First-principles data

trigonal NiScSe (P3); r2SCAN+rVV10; formation energy: -1.21 eV per atom
Ti2O(PO4)2 (C2/m); r²SCAN; bulk over shear modulus: 1.63; longitudinal sound speed: 7.51 km/s; transverse sound speed: 4.36 km/s; mean sound speed: 4.84 km/s; Debye temperature: 639 K; minimum lattice thermal conductivity: 1.8 W/(m K)